{"formula": "ScGa2", "sg": "Imma, orthorhombic", "xc": "r²SCAN", "principal component of the electric field gradient at the scandium site [×10²¹ V/m²]": -0.91, "η_Q(Sc)": 0.06, "absolute value of eQV_zz/h at the scandium nucleus [MHz]": 4.82, "highest ν_NQR(Sc) [MHz]": 1.03, "principal component of the electric field gradient at the gallium site [×10²¹ V/m²]": 4.57, "η_Q(Ga)": 0.03}
{"formula": "CdC7H2O6·3H2O", "sg": "P1, triclinic", "case": "electron transport", "xc": "r2SCAN+SOC", "remark": "The electrons are so heavy that they may hop rather than move in bands, which the calculation assumes", "Seebeck coefficient at 900 K and a carrier concentration of 1e+18 cm⁻³ [μV K⁻¹]": -786, "Seebeck coefficient at 900 K and a carrier concentration of 1e+19 cm⁻³ [μV K⁻¹]": -588, "Seebeck coefficient at 900 K and a carrier concentration of 1e+20 cm⁻³ [μV K⁻¹]": -389, "Seebeck coefficient at 900 K and a carrier concentration of 1e+21 cm⁻³ [μV K⁻¹]": -184}